Calculated properties

formula	space group	case	method	remark	result	observed
Al(OH)2Br·2H2O	C2/c	-	HSE06	-	computed band gap 6.30 eV	-
Ag3FeBr2F6	C2	-	HSE06	-	computed band gap 0.00 eV	-
glassy HfO$_{2}$-Ta$_{2}$O$_{5}$-SiO$_{2}$ (molar ratio 48.5:21.2:30.3)	-	-	r²SCAN+rVV10	a learned potential made the glass	harmonic heat capacity (100 K) 0.132 J/(g K); harmonic heat capacity (150 K) 0.196 J/(g K); harmonic heat capacity (200 K) 0.247 J/(g K); harmonic heat capacity (250 K) 0.287 J/(g K); harmonic heat capacity (300 K) 0.317 J/(g K); harmonic heat capacity (400 K) 0.360 J/(g K)	-
La2AgAl6Si4	R-3m	-	r2SCAN	-	resistivity times mean free path along worst axis 109 ×10⁻¹⁶ Ω m²	-
GaInTl$_{2}$Br$_{6}$	R-3, rhombohedral	-	r²SCAN+rVV10	-	electron mass (in the ab plane) 0.38 m_e; electron mass (along c) 0.55 m_e	-
ReCs$_{2}$I$_{4}$Cl$_{2}$	C2/m, monoclinic	-	r²SCAN+rVV10	-	electrons per atom (filled shells, Cl 3p) 5.5; band centre from the valence band top (filled shells, Cl 3p) -2.85 eV	-
Hf2MoAs6	C222	on the lattice of Nb2MoAs6	optB88-vdW	-	computed band gap 0.00 eV	-
Pd$_{5}$NiMn$_{2}$	I4/mmm, tetragonal	-	r2SCAN	-	resistivity times mean free path along worst axis 9.96 ×10⁻¹⁶ Ω m²; spin polarisation of current 34 %	-
TiTl$_{2}$Cl$_{2}$F$_{4}$	C2/m, monoclinic	-	r2SCAN	-	field gradient Vzz (Cl) 7.73 ×10²¹ V/m²; field gradient's asymmetry (Cl) 0.18; quadrupole coupling size (Cl) 15.3 MHz; highest NQR line (Cl) 7.68 MHz; field gradient Vzz (F) 4.15 ×10²¹ V/m²; field gradient's asymmetry (F) 0.83	-
CaZr2H7	I4mm	-	r2SCAN	-	nearest neighbours (Zr–H) 1.98 Å; nearest neighbours (H–H) 2.07 Å; nearest neighbours (Ca–H) 2.31 Å	-
Co$_{7}$Tb$_{2}$B$_{3}$	P6/mmm, hexagonal	-	r2SCAN	-	energy above hull 38 meV/atom; density 9.17 g/cm³; net moment without 4f moments 5.63 μB per formula unit	-
K2TeO4	I4/mmm	-	LMBJ	-	mean electron mass 1.00 m_e	-
OsAs$_{2}$ (010) on top of CsCl (110)	-	-	r²SCAN+rVV10	-	work of separation 0.28 J/m²; shortest distance across 3.64 Å; interface dipole 0.66 eV	-
Ca3LaPd2	Pmc21	-	r2SCAN	-	electrons per atom (filled shells, La 5d) 2.4; band centre from the Fermi level (filled shells, La 5d) -1.70 eV; electrons per atom (filled shells, La 4f) 0.1; band centre from the Fermi level (filled shells, La 4f) -1.92 eV; electrons per atom (filled shells, Pd 4d) 9.5; band centre from the Fermi level (filled shells, Pd 4d) -3.11 eV	-
RuPdGa2	Fm-3m	-	r2SCAN	-	computed band gap 0.00 eV	-
GeSi$_{3}$	P-4m2, tetragonal	-	SCAN+rVV10	-	volume 20.4 Å³/atom	-
C$_{16}$H$_{11}$ClO	P1, triclinic	under uniaxial strain of +2.25% in the [010] direction	r²SCAN+rVV10	doubtful	mean electron mass 5.58 m_e	-
ZnNiCe	P-62m, hexagonal	neutral Ni vacancy (9-fold site), 27-atom supercell	r2SCAN	-	mean outward shift of the defect site's first shell of neighbours 0.028 Å; largest shift of a host atom 0.109 Å	-
B$_{4}$C (boron carbide)	Cc, monoclinic	-	r2SCAN	-	shear modulus 210 GPa; Young's modulus 491 GPa	B4C (R-3m): shear modulus = 187 GPa (ceramic); B4C (rhombohedral, R-3m): Young's modulus = 450 GPa (293 K)
Ta2Ir2AlSb	I-42d	-	HSE06	-	computed least direct gap 1.24 eV; computed band gap with spin-orbit coupling 1.19 eV; computed least direct gap with spin-orbit coupling 1.19 eV	-
SnSi4C	Imm2	-1.2% biaxial strain in the (001) plane	PBEsol	-	volume 18.0 Å³/atom	-
Bi$_{3}$SbSe$_{3}$	P2$_{1}$/m, monoclinic	-	r²SCAN+rVV10	has imaginary modes; without LO-TO splitting	top optical phonon 177 cm-1	-
Fm-3m RbCl(100) on Pm-3m CsPbF3(100)	-	-	r²SCAN+rVV10 with HSE06 band edges	-	valence offset (film less substrate) -2.27 eV; conduction offset (film less substrate) 1.26 eV	-
Y$_{3}$SiS$_{2}$	Immm, orthorhombic	(011) face, Y-terminated, with Si beneath and, on the other side, S-terminated, with Y and S beneath	r2SCAN	-	mean surface energy 1.19 J/m²; mean tensile surface stress averaged over directions 0.6 N/m	-